Calculations on MnRh3Zn3 (space group R-3m, No. 166) with r²SCAN yield a Fermi-level DOS projected onto Mn 3d orbitals (per eV per Mn atom) of 0.28, a Fermi-level DOS projected onto Rh 4d orbitals (per eV per Rh atom) of 0.47 and a Fermi-level DOS projected onto Zn 3d orbitals (per eV per Zn atom) of 0.011. Calculations on Pt2SSe (space group P-4m2, No. 115) with r2SCANh yield a calculated lowest direct bandgap of 1.231 eV. Calculations on YAlSi (space group I41md, No. 109) with r²SCAN yield a plasma energy ħω_p of 1.30 eV, an rms Fermi velocity ⟨v_F²⟩^(1/2) of 4.72 ×10⁵ m/s, a figure of merit ρ_0λ of 148 ×10⁻¹⁶ Ω m², a lowest Drude plasma frequency of 1.03 eV, a plasma frequency along the direction where it is highest of 1.42 eV and a resistivity × MFP along the best axis of 131 ×10⁻¹⁶ Ω m². With r2SCAN+rVV10, we obtain for P4/mmm CoPt(001) on top of P-3m1 HfS2(0001) (remark: this method failed a lab check: work of separation) a work of separation W_sep of 1.40 J/m^2. Calculations on MoCu4Al3 (space group P4/mmm, No. 123) (in the MoRu4Al3 lattice) with r²SCAN yield a softest optical mode frequency at q = 0 (negative if unstable) of -31.36 1/cm. Calculations on C26H28Cl2N4O2RuS2 (space group C2) with r2SCAN+rVV10 yield a formation energy relative to the convex hull of 263 meV per atom, an atomization energy per atom of 4.81 eV atom⁻¹ and a crystallographic density D_x of 1.70 g cm⁻³. With PBEsol, we obtain for CuTaAl6 (space group P4/mmm, No. 123) a bulk modulus B of 113 GPa. With HSE06, we obtain for a Te self-interstitial (Te(i)) in HgCd7Te8 (space group F-43m, No. 216) a ZPL of the conduction-band-to-defect transition (initial charge state +1) of 0.97 eV, a reorganisation energy λ for electron capture by a centre of charge +1 of 0.18 eV, an average phonon energy for electron capture in charge state +1 of 15 meV, a lower bound to the Huang-Rhys S factor for electron capture at a centre in charge state +1 of 12.5, a classical electron capture barrier for charge state +1 of 0.86 eV and a vertical emission energy for radiative electron capture by the +1 state of 0.79 eV. With r2SCAN+rVV10, we obtain for C16H15N3 (space group P-1, No. 2) an elastic modulus c24 of -2.3 GPa, an elastic modulus c25 of -1.7 GPa, an elastic modulus c26 of -1.1 GPa, an elastic modulus c34 of -1.9 GPa, an elastic modulus c35 of 2.1 GPa and an elastic modulus c36 of -1.9 GPa. Calculations on Be2SnSiP4 (space group I-4, No. 82) (+3% (001) biaxial strain) with r²SCAN yield a calculated electronic band gap of 1.34 eV. Calculations on Li2SrNpCl8 (space group P2/m, No. 10) with r2SCAN+rVV10 yield a spontaneous magnetization of 0.11 T. With r2SCAN+rVV10, we obtain for BaCuTaSe4 (space group P21/m) a n(Ba 5p) per atom summed over filled states of 6.0, a mean energy of the filled barium 5p states measured from the valence band edge of -14.05 eV, a n(Cu 3d) per atom summed over filled states of 9.7, a mean energy of the filled copper 3d states measured from the valence band edge of -2.58 eV, a n(Ta 5d) per atom summed over filled states of 3.9 and a n(Se 4p) per atom summed over filled states of 4.7. With MACE-MPA-0 (machine-learned potential), we obtain for Ag2GaBO4 (space group I-4, No. 82) a ΔH_f of -1.43 eV atom⁻¹. With r²SCAN, we obtain for HfTiMnIr (space group F-43m, No. 216) a bulk modulus B of 211 GPa. With r²SCAN, we obtain for Mg6Pd2Zn (space group P-3m1) a Fermi-level DOS projected onto Pd 4d orbitals (per eV per Pd atom) of 0.099 and a Fermi-level DOS projected onto Zn 3d orbitals (per eV per Zn atom) of 0.003. With r2SCAN+rVV10, we obtain for RbYGeSe3 (space group P21/m, No. 11) a principal component of the electric field gradient at the rubidium site of -3.22 ×10²¹ V/m², a rubidium electric field gradient (EFG) asymmetry parameter of 0.35, a size of the Rb NMR quadrupolar coupling C_Q of 10.4 MHz, a highest NQR transition frequency for Rb of 5.30 MHz, a principal component of the electric field gradient at the yttrium site of 0.69 ×10²¹ V/m² and an yttrium electric field gradient (EFG) asymmetry parameter of 0.84. Calculations on CsEr6CI12 (space group R-3, No. 148) with r2SCAN+rVV10 yield a Cs RMS displacement per axis at 0 K of 0.058 angstrom, an Er RMS displacement per axis at 0 K of 0.036 angstrom, a C RMS displacement per axis at 0 K of 0.078 angstrom and an I RMS displacement per axis at 0 K of 0.045 angstrom. Calculations on a missing Se atom (V(Se)) in AgIn3P2Se2 (space group P-4m2, No. 115) (at the defect's most favorable μ limit) with r2SCAN+rVV10 with HSE06 band edges (remark: further charges may be stable) yield a defect formation energy of the +2 charge state for E_F at the valence band edge of 1.53 eV, a defect formation energy of the +1 charge state for E_F at the valence band edge of 1.95 eV, a defect formation energy of the 0 charge state for E_F at the valence band edge of 1.82 eV and a defect formation energy of the -2 charge state for E_F at the valence band edge of 3.40 eV. Calculations on Sr2(O2)F2 (space group C2/m) with r²SCAN yield an electron effective mass along [010] of 0.48 m_e, a m_e* (20° from [001]) of 2.0 m_e and an electron eff. mass (20° off the (100) normal) of 6.2 m_e. Calculations on sinoite (Si2ON2) with r²SCAN yield a specific isochoric heat capacity c_v at T = 298 K of 0.673 J/(g K). Calculations on SrNi2Rh (space group Pmmn, No. 59) with r²SCAN yield a n(Ni 3d) per atom summed over filled states of 8.9, a mean energy of the filled nickel 3d states measured from the Fermi level of -1.93 eV, a n(Rh 4d) per atom summed over filled states of 8.5 and a mean energy of the filled rhodium 4d states measured from the Fermi level of -2.77 eV. Calculations on the 119Sn Mössbauer parameters of KPuSn2Cl8 (space group P-1, No. 2) with r²SCAN yield a δ_IS (Sn, rel. to CaSnO3 or SnO2) of 3.98 mm/s, a ΔE_Q(Sn) of 1.20 mm/s, a principal component of the electric field gradient at the tin site of -14.5 ×10²¹ V/m² and a tin electric field gradient (EFG) asymmetry parameter of 0.14. Calculations on BaEu2ZnO5 (space group Pnma, No. 62) with r²SCAN yield a size of the Zn NMR quadrupolar coupling C_Q of 12.1 MHz and a highest NQR transition frequency for Zn of 3.62 MHz. With r²SCAN, we obtain for In2AlBN4 (space group Pm, No. 6) a crystallographic density D_x of 5.862 g cm⁻³, a mean distance to the closest neighbouring atom of 1.799 angstrom, an a of 5.018 angstrom, a lattice constant b of 3.198 angstrom, a unit-cell parameter c of 5.711 angstrom and an angle β between the conventional lattice vectors a and c of 91.53 degrees. With r2SCAN + SOC, we obtain for CsNa2TlCl6 (space group R3, No. 146) a spin splitting of the valence band of 7 meV and a spin-splitting energy ΔE (CB) of 0.00 meV. With r2SCAN+U, we obtain for LiFe(PO4)(OH) (space group P-1, No. 2) an elastic modulus c11 of 187 GPa, an elastic modulus c12 of 54.3 GPa, an elastic modulus c13 of 40.1 GPa, an elastic modulus c22 of 208 GPa, an elastic modulus c23 of 65.6 GPa and an elastic modulus c33 of 150 GPa. Calculations on YIrGa3 (space group P21/m, No. 11) with r²SCAN yield a mean atomic volume of 18.3 Å³ per atom. With r2SCAN+rVV10, we obtain for Ta-terminated TaN(10−12) (tungsten carbide type) covered by Cr(110) a work of separation W_sep of 3.67 J/m^2, a work of adhesion W_ad (at most 2γ_metal) of 3.67 J/m^2, a Young's contact angle of 80 degrees and an equilibrium interfacial distance d_0 of 2.15 angstrom. With PBEsol, we obtain for BaSiCl4F2 (space group I4/mmm, No. 139) a highest zone-center phonon frequency of the computed cell of 743.6 1/cm. Calculations on Ti4Co2In5 (space group P2/m, No. 10) with r²SCAN yield a mean atomic volume of 17.9 Å³ per atom. Calculations on C10H6Te2 (space group P-1, No. 2) with r2SCAN+rVV10 yield a ⟨q_Bader⟩(C) of -0.17 e, a ⟨q_Bader⟩(H) of 0.08 e and a ⟨q_Bader⟩(Te) of 0.63 e. Calculations on β-Si3N4 (300 K) with r²SCAN yield a median group velocity v_g of the heat carriers in the direction of maximum thermal conductivity of 4.9 km/s and a median relaxation time τ of the heat carriers in the direction of maximum thermal conductivity of 30 ps.